Calculated properties

MgAl6O10 (Cm)
functional: DFT (r2SCAN)
elastic constant (C46): -45.6 GPa

Sr2Pb (Pnma), hole carriers
functional: r2SCAN with spin–orbit coupling
remark: The undoped crystal's own electrons and holes change the coefficient by 10 μV/K or more up to 10¹⁹ per cm³ at 600 K and up to 10²⁰ at 900 K, and the second set's often at heavier doping and lower temperature too. Those values, of which some even have their sign reversed, hang on the gap, and on giving electrons and holes the same relaxation time. r2SCAN usually makes a gap too narrow. HSE06 gives these bands a gap of 0.12 eV
Seebeck coefficient at 300 K (doping 1e+18 per cm³): 390 μV/K
Seebeck coefficient at 300 K (doping 1e+19 per cm³): 214 μV/K
Seebeck coefficient at 300 K (doping 1e+20 per cm³): 91 μV/K